According to r²SCAN with HSE06 band edges, interstitial F in BaPbF6 (R-3) (in the growth that favours it most) has a formation energy with Fermi level at valence band top (charge +1) of 0.55 eV, a formation energy with Fermi level at valence band top (charge 0) of 2.21 eV and a formation energy with Fermi level at valence band top (charge -1) of 4.76 eV.

According to r²SCAN with HSE06 band edges, O vacancy in SrCa(CO3)2 (Pmc21) (site 2b at 0.5 0.15 0.88, in the growth that favours it most) has a formation energy with Fermi level at valence band top (charge +2) of -2.74 eV, a formation energy with Fermi level at valence band top (charge +1) of -0.66 eV, a formation energy with Fermi level at valence band top (charge 0) of 2.02 eV, a formation energy with Fermi level at valence band top (charge -1) of 7.77 eV and a formation energy with Fermi level at valence band top (charge -2) of 14.30 eV.

At the r²SCAN with HSE06 band edges level, interstitial Mg in Mg2ZnS3 (Cc) (in the growth that favours it most) (remark: further charges may be stable) shows a formation energy with Fermi level at valence band top (charge +2) of -2.40 eV, a formation energy with Fermi level at valence band top (charge +1) of 0.69 eV and a formation energy with Fermi level at valence band top (charge 0) of 3.44 eV.

According to r²SCAN+rVV10 with HSE06 band edges, interstitial bismuth in La3Cu3Bi4 (I-43d, #220) (in the growth that favours it most) has a formation energy with Fermi level at valence band top (charge +1) of 3.58 eV and a formation energy with Fermi level at valence band top (charge 0) of 4.11 eV.

According to r²SCAN with HSE06 band edges, oxygen substituting for phosphorus in BaSi2P2 (P4_2mc, #105) (in the growth that favours it most) has a formation energy with Fermi level at valence band top (charge +1) of 0.96 eV and a formation energy with Fermi level at valence band top (charge -1) of 3.12 eV.

At the r²SCAN with HSE06 band edges level, carbon substituting for oxygen in barium antimonate (P-31m, #162) (in the growth that favours it most) (remark: further charges may be stable) shows a formation energy with Fermi level at valence band top (charge +1) of 2.87 eV, a formation energy with Fermi level at valence band top (charge 0) of 5.84 eV and a formation energy with Fermi level at valence band top (charge -1) of 9.87 eV.

According to r²SCAN with HSE06 band edges, carbon substituting for nitrogen in Sr2GaGeN (P2_1/m, #11) (in the growth that favours it most) has a formation energy with Fermi level at valence band top (charge +3) of 3.40 eV, a formation energy with Fermi level at valence band top (charge +2) of 2.97 eV, a formation energy with Fermi level at valence band top (charge +1) of 3.03 eV, a formation energy with Fermi level at valence band top (charge 0) of 2.45 eV and a formation energy with Fermi level at valence band top (charge -1) of 2.60 eV.

According to r²SCAN+rVV10 with HSE06 band edges, lithium substituting for zinc in ordered ZnTe0.25Se0.75 (P-43m, #215) (in the growth that favours it most) (remark: further charges may be stable) has a formation energy with Fermi level at valence band top (charge 0) of 1.03 eV and a formation energy with Fermi level at valence band top (charge -1) of 1.25 eV.

At the r²SCAN with HSE06 band edges level, a vacant gold site in auric oxide (Fdd2, #43) (in equilibrium with the phases into which the crystal would decompose) (remark: further charges may be stable) shows a formation energy with Fermi level at valence band top (charge +1) of 2.42 eV, a formation energy with Fermi level at valence band top (charge 0) of 3.36 eV, a formation energy with Fermi level at valence band top (charge -1) of 4.83 eV, a formation energy with Fermi level at valence band top (charge -2) of 6.73 eV and a formation energy with Fermi level at valence band top (charge -3) of 9.53 eV.

According to r²SCAN with HSE06 band edges, fluorine substituting for tellurium in CuGaTeS (Cc, #9) (in the growth that favours it most) has a formation energy with Fermi level at valence band top (charge +1) of 0.87 eV, a formation energy with Fermi level at valence band top (charge 0) of 1.95 eV and a formation energy with Fermi level at valence band top (charge -1) of 2.79 eV.

According to r²SCAN+rVV10 with HSE06 band edges, arsenic substituting for selenium in Sr2Si2Se5 (P2_1/c, #14) (site 4e at 0.09 0.08 0.94, in the growth that favours it most) has a formation energy with Fermi level at valence band top (charge +1) of 0.13 eV, a formation energy with Fermi level at valence band top (charge 0) of 1.05 eV and a formation energy with Fermi level at valence band top (charge -1) of 1.99 eV.

At the r²SCAN with HSE06 band edges level, silicon substituting for boron in Ra2B5O9I (Pnn2, #34) (site 4c at 0.18 0.3 0.5, in the growth that favours it most) (remark: further charges may be stable) shows a formation energy with Fermi level at valence band top (charge +1) of -2.58 eV and a formation energy with Fermi level at valence band top (charge -1) of 7.00 eV.

According to r²SCAN with HSE06 band edges, a vacant magnesium site in BaAg2MgV2O8 (P-3, #147) (in equilibrium with the phases into which the crystal would decompose) has a formation energy with Fermi level at valence band top (charge -2) of 5.43 eV.

According to r²SCAN with HSE06 band edges, antisite copper on the lanthanum sublattice in La3CuGeS7 (P6_3, #173) (in the growth that favours it most) has a formation energy with Fermi level at valence band top (charge -1) of 3.03 eV, a formation energy with Fermi level at valence band top (charge -2) of 4.11 eV and a formation energy with Fermi level at valence band top (charge -4) of 9.56 eV.

According to r²SCAN with HSE06 band edges, sulfur substituting for nitrogen in copper(I) nitride (Pm-3m, #221) (in equilibrium with the phases into which the crystal would decompose) has a formation energy with Fermi level at valence band top (charge -1) of 1.53 eV.

At the r²SCAN+rVV10 with HSE06 band edges level, fluorine substituting for selenium in 3R-tungsten diselenide (site 3a at 0 0 0.25, in the growth that favours it most) shows a formation energy with Fermi level at valence band top (charge +1) of 1.15 eV, a formation energy with Fermi level at valence band top (charge 0) of 1.99 eV, a formation energy with Fermi level at valence band top (charge -1) of 3.25 eV, a formation energy with Fermi level at valence band top (charge -2) of 5.01 eV and a formation energy with Fermi level at valence band top (charge -3) of 6.98 eV.

At the r²SCAN with HSE06 band edges level, fluorine substituting for sulfur in IrSbS (Pbca, #61) (in the growth that favours it most) (remark: further charges may be stable) shows a formation energy with Fermi level at valence band top (charge +1) of 0.66 eV and a formation energy with Fermi level at valence band top (charge 0) of 1.97 eV.

At the r²SCAN+rVV10 with HSE06 band edges level, Se on In's site in In2Te2Se (Cc) (site 4a at 0.05 0.26 0.51, in the growth that favours it most) shows a formation energy with Fermi level at valence band top (charge +3) of 2.12 eV, a formation energy with Fermi level at valence band top (charge +2) of 1.39 eV, a formation energy with Fermi level at valence band top (charge +1) of 1.39 eV, a formation energy with Fermi level at valence band top (charge 0) of 1.84 eV and a formation energy with Fermi level at valence band top (charge -1) of 2.54 eV.

According to r²SCAN+rVV10 with HSE06 band edges, a vacant selenium site in zinc blende cadmium selenide (in the growth that favours it most) has a formation energy with Fermi level at valence band top (charge +2) of -0.34 eV, a formation energy with Fermi level at valence band top (charge +1) of 1.10 eV, a formation energy with Fermi level at valence band top (charge 0) of 1.72 eV, a formation energy with Fermi level at valence band top (charge -1) of 3.58 eV and a formation energy with Fermi level at valence band top (charge -2) of 5.65 eV.

At the r²SCAN+rVV10 with HSE06 band edges level, interstitial H in O1-NiO2 (P-3m1) (in equilibrium with the phases into which the crystal would decompose) (remark: further charges may be stable) shows a formation energy with Fermi level at valence band top (charge +1) of -1.28 eV and a formation energy with Fermi level at valence band top (charge -1) of 3.95 eV.

At the r²SCAN with HSE06 band edges level, antisite tantalum on the aluminum sublattice in alumotantite (aluminium tantalate) (in the growth that favours it most) (remark: further charges may be stable) shows a formation energy with Fermi level at valence band top (charge +2) of -6.81 eV, a formation energy with Fermi level at valence band top (charge +1) of -2.82 eV, a formation energy with Fermi level at valence band top (charge -1) of 6.20 eV and a formation energy with Fermi level at valence band top (charge -2) of 10.78 eV.

According to r²SCAN with HSE06 band edges, N on O's site in Ca3Zn3Te2O12 (Ia-3d) (in the growth that favours it most) has a formation energy with Fermi level at valence band top (charge +1) of 2.39 eV, a formation energy with Fermi level at valence band top (charge 0) of 3.74 eV and a formation energy with Fermi level at valence band top (charge -1) of 6.38 eV.

According to r²SCAN with HSE06 band edges, N on Se's site in zinc-blende BeSe (F-43m) (in the growth that favours it most) has a formation energy with Fermi level at valence band top (charge 0) of 2.71 eV and a formation energy with Fermi level at valence band top (charge -1) of 2.91 eV.

According to r²SCAN with HSE06 band edges, Ce on La's site in La2Zr2O7 (Fd-3m) (in the growth that favours it most) has a formation energy with Fermi level at valence band top (charge +1) of -2.81 eV, a formation energy with Fermi level at valence band top (charge 0) of 0.01 eV, a formation energy with Fermi level at valence band top (charge -1) of 4.82 eV, a formation energy with Fermi level at valence band top (charge -2) of 9.30 eV and a formation energy with Fermi level at valence band top (charge -3) of 14.25 eV.